F4 K1 Pu1 in P4/mmm was studied in DFT-r2SCAN, where its effective hole mass parallel to the ab plane equals 47 m_0. O4 Ta1 V1 in I4$_{1}$md was studied in r²SCAN+U, where its effective hole mass parallel to the ab plane equals 4.0 m_0 and its hole effective mass along c equals 12 m_0. Within r²SCAN+rVV10, Cl6 Na1 Tl5 in C2/m is found to have an effective mass of holes in a direction inclined at 2° to [10$\bar{1}$] of 0.57 m_0, a hole effective mass along [101] of 1.1 m_0 and an effective mass of holes in the b direction of 2.5 m_0. Within r²SCAN+U+rVV10, K2CrBr4 in P4/mmm is found to have a hole effective mass along c of 7.9 m_0. Within DFT-r2SCAN, F5 Na1 Tc1 in C2/c is found to have a hole eff. mass (a direction) of 13 m_0 and an effective mass of holes in the b direction of 17 m_0. Within DFT-r2SCAN, Ba3 O9 Ti2 Zr1 in P$\bar{3}$m1 is found to have an effective hole mass parallel to the ab plane of 2.0 m_0 and a hole effective mass along c of 2.1 m_0. Cl3 Tl1 in C2/m was studied in r²SCAN+rVV10, where its m$_{h}$* (5° from c*) equals 1.9 m_0, its effective mass of holes in the b direction equals 4.6 m_0 and its m$_{h}$ at 5° to [100] equals 4.8 m_0. Ca5Zr3F22 in P21212 was studied in DFT-r2SCAN, where its effective mass of holes in the b direction equals 4.0 m_0 and its hole eff. mass (a direction) equals 32 m_0. SrCuZn(PO4)2 in P-1 was studied in DFT-r2SCAN, where its m$_{h}$ at 2° to [100] equals 2.9 m_0 and its effective mass of holes at 12° to the b-axis equals 46 m_0. Within r²SCAN+rVV10, Cs3InP2 in P-1 is found to have a m$_{h}$ at 10° to [100] of 0.96 m_0 and an effective mass of holes at 13° to the ac-plane normal of 7.8 m_0. Ce1 O8 P2 Sr1 in C2/m was studied in DFT-r2SCAN, where its effective mass of holes in the b direction equals 1.8 m_0, its effective mass of holes in a direction inclined at 20° to [10$\bar{1}$] equals 9.5 m_0 and its effective mass of holes in a direction inclined at 21° to [101] equals 23 m_0. Within DFT-r2SCAN, Bi2 Li3 S6 Tb1 in C2/m is found to have a m$_{h}$ at 10° to [100] of 0.24 m_0, a m$_{h}$* (10° from c*) of 0.91 m_0 and an effective mass of holes in the b direction of 1.2 m_0. Br2 Ge1 in Cmce was studied in r²SCAN+rVV10, where its effective mass of holes in the b direction equals 0.89 m_0, its hole effective mass along c equals 1.1 m_0 and its hole eff. mass (a direction) equals 1.5 m_0. Within r²SCAN+rVV10, Na2 Sb1 Te4 Tm1 in P2/m is found to have a m$_{h}$ at 9° to [100] of 0.17 m_0, a m$_{h}$* (9° from c*) of 0.80 m_0 and an effective mass of holes in the b direction of 0.84 m_0. Within r²SCAN+rVV10, Fr2 Ni1 S4 V1 in Fddd is found to have a hole eff. mass (a direction) of 1.8 m_0, an effective mass of holes in the b direction of 7.5 m_0 and a hole effective mass along c of 21 m_0. Ni1 O3 Tl1 in P2$_{1}$/c was studied in r²SCAN+U, where its m$_{h}$* (6° from c*) equals 7.2 m_0 and its hole mass transverse to that direction equals 0.54 m_0. Within DFT-r2SCAN, O4 Sn1 W1 in P2/c is found to have an effective mass of holes in a direction inclined at 18° to [101] of 0.51 m_0, an effective mass of holes in the b direction of 0.66 m_0 and an effective mass of holes in a direction inclined at 18° to [10$\bar{1}$] of 3.7 m_0. Mg1 O7 S2 in P$\bar{1}$ was studied in DFT-r2SCAN, where its hole eff. mass (a direction) equals 5.7 m_0. I4 In1 K2 Rb1 in P2/m was studied in r²SCAN+rVV10, where its m$_{h}$* (9° from c*) equals 1.6 m_0, its effective mass of holes in the b direction equals 4.2 m_0 and its m$_{h}$ at 9° to [100] equals 5.3 m_0. Bi4(P2S6)3 in P21/c was studied in r²SCAN+rVV10, where its hole effective mass at 10° from the a* axis equals 1.0 m_0, its hole band mass in a direction inclined at 10° to [001] equals 1.6 m_0 and its effective mass of holes in the b direction equals 1.7 m_0. Eu1 Mn1 O1 Se1 in Cmc2$_{1}$ was studied in DFT-r2SCAN, where its hole effective mass along c equals 19 m_0. C$_{20}$H$_{15}$NO in P$\bar{1}$ was studied in r²SCAN+rVV10, where its effective mass of holes in a direction inclined at 12° to [1$\bar{1}$$\bar{1}$] equals 8.0 m_0 and its m$_{h}$ at 17° to [100] equals 15 m_0. At2 H12 Sr7 in P$\bar{6}$ was studied in DFT-r2SCAN, where its effective hole mass parallel to the ab plane equals 5.8 m_0 and its hole effective mass along c equals 0.90 m_0. Within DFT-r2SCAN, Mg2 O7 V2 in C2/m is found to have a m$_{h}$ at 13° to [100] of 1.5 m_0, a m$_{h}$* (13° from c*) of 3.9 m_0 and an effective mass of holes in the b direction of 7.1 m_0. Within r²SCAN+rVV10, Rb2CdSnBr6 in R-3 is found to have an effective hole mass parallel to the ab plane of 0.74 m_0 and a hole effective mass along c of 0.77 m_0. Cr3Ti(PO4)6 in P1 was studied in r²SCAN+U, where its effective mass of holes at 29° to the ac-plane normal equals 7.4 m_0, its m$_{h}$* (12° from c*) equals 10 m_0 and its m$_{h}$ at 11° to [100] equals 13 m_0. Bi2 Mg1 Ni2 Ti1 in I$\bar{4}$2d was studied in DFT-r2SCAN, where its effective hole mass parallel to the ab plane equals 0.85 m_0 and its hole effective mass along c equals 0.66 m_0. Within DFT-r2SCAN, Ce3 N6 Ti2 in I4/mmm is found to have an effective hole mass parallel to the ab plane of 14 m_0. Within DFT-r2SCAN, N8 Pm3 Sm5 in R$\bar{3}$m is found to have an effective hole mass parallel to the ab plane of 0.44 m_0 and a hole effective mass along c of 0.45 m_0. Within DFT-r2SCAN, B2 Ba1 O6 Pb1 in R$\bar{3}$ is found to have an effective hole mass parallel to the ab plane of 3.4 m_0 and a hole effective mass along c of 7.5 m_0. K3NbF8 in P63mc was studied in DFT-r2SCAN, where its hole effective mass along c equals 1.6 m_0. Cl6 Cs1 Mg1 Y1 in P312 was studied in r²SCAN+rVV10, where its effective hole mass parallel to the ab plane equals 4.1 m_0.